PBEsol gives CsRb$_{3}$Mn$_{2}$Sb$_{4}$ (No. 38) a spin polarization near the Fermi level of -27.77 % and a largest atomic spin magnetic moment of 3.330 μB. r²SCAN gives NbTi$_{3}$CN$_{3}$ (No. 156) a spin polarization near the Fermi level of 52.63 % and a largest atomic spin magnetic moment of 0.598 μB.